Calculated properties

We ran DFT (r2SCAN) on CaNb2O3(PO4)2 (space group C2/c) (at 600 K) and found that its frequency at which the normalised accumulated lattice thermal conductivity reaches 50% is 81 cm⁻¹ and its frequency at which the normalised accumulated lattice thermal conductivity reaches 90% is 693 cm⁻¹.

We ran SevenNet-l3i5 (machine-learned potential) on HgBi2F8 (space group C2/m, No. 12) and found that its Hill shear modulus is 15.15 GPa, its VRH Young's modulus is 35.69 GPa, its ν_H is 0.178, its aggregate compressional wave velocity V_P is 2.345 km/s, its transverse elastic wave velocity in the polycrystal is 1.468 km/s and its Debye temperature from elastic wave velocities is 188.9 K.

We ran DFT (PBEsol) on the (110) facet of Tl2Cu2GeTe4 (space group Fmm2, No. 42) (16.5 Å film) and found that its specific surface energy is 0.22 J/m2.

We ran rev-vdW-DF2 on AlIn7Se8 (space group Cm) and found that its atomic volume is 29.4 Å3/atom.

When BaAu2SnSe3S (space group P1, No. 1) (at 300 K) is calculated with r2SCAN+rVV10, the cubic-to-harmonic force ratio in percent at classical thermal displacements is 22, the 100 × τ_4ph⁻¹/τ_total⁻¹ for heat-carrying modes is 15 and the wave-like tunneling share of κ_L in percent is 9.

When Bi2SnSe4 (space group R-3m, No. 166) is calculated with r2SCAN + spin-orbit coupling (remark: The undoped crystal's own electrons and holes change the coefficient by 10 μV/K or more up to 10¹⁹ per cm³ at 300 K, up to 10²⁰ at 600 K and up to 10²⁰ at 900 K, and the second set's often at heavier doping and lower temperature too. Those values hang on the gap, and on giving electrons and holes the same relaxation time. r2SCAN usually makes a gap too narrow. HSE06 gives these bands a gap of 0.20 eV), the undoped thermopower S at 300 K with relaxation time inversely proportional to the DOS is -158 μV/K, the undoped thermopower S at 600 K with relaxation time inversely proportional to the DOS is -82 μV/K and the undoped thermopower S at 900 K with relaxation time inversely proportional to the DOS is -56 μV/K.

We ran r2SCAN with HSE06 band edges on N_{O} in ordered Mg0.5Cd0.5O (space group R-3m, No. 166) and found that its ZPL energy for hole capture by the -1 charge state is 1.79 eV, its d_FC (hole capture, initial charge state -1) is 0.63 eV, its mean phonon energy E_ph for capture of a hole by the -1 charge state is 50 meV, its lower bound to the Huang-Rhys S factor for hole capture at a centre in charge state -1 is 12.7, its crossing-point barrier for nonradiative multiphonon hole capture by the center in charge state -1 is 0.53 eV and its peak emission energy E_em for hole capture at charge -1 (if radiative) is 1.16 eV.

We ran r2SCAN+U on SnV(PO4)2 (space group P2_1/m, No. 11) and found that its theoretical E_g^dir is 0.57 eV and its theoretical fundamental gap including spin–orbit effects is 0.58 eV.

When the (0001) surface of Tm3O4F (space group R-3m) is calculated with DFT (r2SCAN), the specific surface energy is 0.44 J/m2.

We ran hybrid DFT (HSE06) on KAlAs4 (space group Pnma, No. 62) and found that its total magnetic moment per atom is 0.00 μ_B/atom.

When Ti2In (space group Cmcm, No. 63) is calculated with DFT (r2SCAN), the Ti 3d partial density of states at the Fermi level per eV per Ti atom is 0.67, the In 5s partial density of states at the Fermi level per eV per In atom is 0.007 and the In 5p partial density of states at the Fermi level per eV per In atom is 0.13.

We ran r2SCAN with HSE06 band edges on Va_{Mg} in Mg6Se5S (space group C2/m, No. 12) (site 8j at 0.24 0.34 0.75, in the growth that favours it most) and found that its defect formation enthalpy with the Fermi energy at midgap is 0.23 eV.

We ran PET-OMat-S (machine-learned potential) on CuIr3 (space group Cmmm) (-1.2% uniaxial strain along [100]) (remark: without LO-TO splitting) and found that its highest phonon wavenumber at q = 0 (without LO–TO splitting) is 215 cm⁻¹.

We ran DFT (r2SCAN) on Gd3O4 (space group P-3m1) and found that its largest local moment is 6.87 Bohr magnetons, its μ_0M is 0.00 T and its energy of the lowest non-ferromagnetic order relative to the ferromagnetic state is -14 meV per magnetic atom.

When Sr2IrPtGa4 (space group Amm2, No. 38) is calculated with DFT (r2SCAN), the E_form is -0.73 eV atom⁻¹.

We ran DFT (PBEsol) on Sc3Sn (space group P63/mmc) and found that its atomic volume is 22.0 Å3/atom.